Simulation summary

orthorhombic BaUO4 (Pbcm) by DFT-r2SCAN → cell volume 389.5 Å³, number of atoms in the cell 24
tetragonal HfWO5 (I4mm) by MACE-MPA-0 (machine-learned potential) → unit cell volume 279.5 Å³, number of formula units Z 2
tetragonal BaCaIn2Al2Te8 (P422) by DFT-PBEsol → unit cell volume 474.1 Å³, number of formula units Z 1, volume per atom 33.87 Å³
hexagonal IrTa3O9 (P6_3) by r²SCANh → unit cell volume 298.2 Å³, number of formula units Z 2, volume per atom 11.47 Å³
monoclinic MgCdS2 (Pc) by DFT-PBEsol → conventional cell volume (8 atoms) 180.0 Å³
hexagonal NaLi5YSb3 (P6_3mc) by DFT-HSE06 → unit cell volume 438.4 Å³, number of atoms in the cell 20
tetragonal NaCuIn2Se4 (I-4) by r²SCAN+rVV10 → unit cell volume 430.4 Å³, number of atoms in the cell 16
monoclinic Hf4CN3 (C2/m) by DFT-PBEsol → unit cell volume (Z = 2) 185.6 Å³
monoclinic In4PAsSb2 (Pm) by DFT-PBE → volume of the unit cell 256.0 Å³, number of formula units Z 1
Ca4IrPd (C2/c) by DFT-r2SCAN → volume of the unit cell (Z = 4) 654.2 Å³
rhombohedral SrMgSSe (R3m) by DFT-PBEsol → cell volume (hexagonal axes) 278.8 Å³, number of formula units Z 3
InGa3PSb3 (P3m1) by r²SCAN-L → cell volume V 226.6 Å³, number of atoms in the cell 8
CaIrO3-type MgGeO3 by PET-OMAD-S (machine-learned potential) → volume of the conventional unit cell (20 atoms) 183.4 Å³
cubic CsLiCrO4 (F-43m) by PBE+U → unit-cell volume (Z = 4) 556.4 Å³
InAl3P4 (P3m1) by DFT-HSE06 → conventional cell volume 173.9 Å³, number of formula units Z 1, volume per atom 21.73 Å³
Co6Li2CdSi3 (Cmmm) by PET-OMat-S (machine-learned potential) → cell volume V (Z = 2) 281.4 Å³
monoclinic Cs3KAg2P2 (Pm) by DFT-HSE06 → cell volume 273.3 Å³, number of formula units Z 1, volume per atom 34.17 Å³
tetragonal Fe4Ga (I4/m) by DFT-r2SCAN → unit cell volume 121.7 Å³, number of formula units Z 2, volume per atom 12.17 Å³
PbFI (P4/nmm) by DFT (LDA) (remark: doubtful: it relaxed to a cell whose proportions differ from the given one's by over 8%) → volume of the unit cell (6 atoms) 148.0 Å³
monoclinic Cu3AsSSe3 (Cm) by PET-OMat-S (machine-learned potential) → unit cell volume 338.6 Å³, number of formula units Z 2
Pt4AuSn (P21/m) by DFT-PBEsol → unit-cell volume (12 atoms) 192.9 Å³
C6H17Cl3GeO2P2 (P-1) by r²SCAN+rVV10 → volume of the conventional unit cell (62 atoms) 708.7 Å³
hexagonal Ti4InAlO2 (P-6m2) by DFT-PBE → cell volume V 110.1 Å³, number of atoms in the cell 8
orthorhombic InGa3As4 (Pmm2) by GFN1-xTB (tight binding) → volume of the unit cell (8 atoms) 194.4 Å³
orthorhombic Ti (Ibam) by DFT-r2SCAN → unit-cell volume (12 atoms) 207.5 Å³
CdI2-type MgI2 (P-3m1) by r²SCAN+rVV10 → volume of the unit cell 103.1 Å³, number of atoms in the cell 3
InAl3As4 (I-42m) by DFT (LDA) → conventional cell volume 375.1 Å³, number of formula units Z 2
monoclinic CsVCl6 (C2/m) by MS-B86bl (remark: doubtful: it relaxed to a cell whose proportions differ from the given one's by over 8%) → volume of the conventional unit cell 650.6 Å³, number of formula units Z 2
triclinic Pt4Cu5Ge (P-1) by DFT-PBEsol → volume of the conventional unit cell 131.6 Å³, number of atoms in the cell 10, volume per atom 13.16 Å³
trigonal PtCuAl (P3m1) by PET-OMat-S (machine-learned potential) → unit cell volume 43.02 Å³, number of formula units Z 1
orthorhombic LaSn2Se4 (Cmcm) by r²SCAN+rVV10 → cell volume 766.4 Å³, number of atoms in the cell 28, volume per atom 27.37 Å³
cubic RuRhP (F-43m) by BLYP → unit cell volume (Z = 4) 181.9 Å³, volume per atom 15.16 Å³